Simulation summary

ScAl2B5N8 (space group No. 156)
functional: r2SCAN+D3(BJ)-ATM
density of states within about 0.4 eV of the Fermi level: 0.088 states/eV per atom

W2NbGe2Si4 (space group No. 42)
functional: GGA-PBEsol
density of states within about 0.4 eV of the Fermi level: 0.264 states/eV per atom

tantalum molybdenum selenide Ta3MoSe8 (space group No. 44), +1% axial strain in the [100] direction
functional: r2SCAN+D3(BJ)
density of states within about 0.4 eV of the Fermi level: 0.559 states/eV per atom
energy relative to the unstrained cell: 0.969 meV/atom
uniaxial stress, positive in tension: 1.481 GPa

lanthanum scandium indium oxide La2Sc2In2O (space group No. 139), lead atom occupying an indium lattice site, 1/10 substitution
functional: r2SCAN-L
density of states within about 0.4 eV of the Fermi level: 0.697 states/eV per atom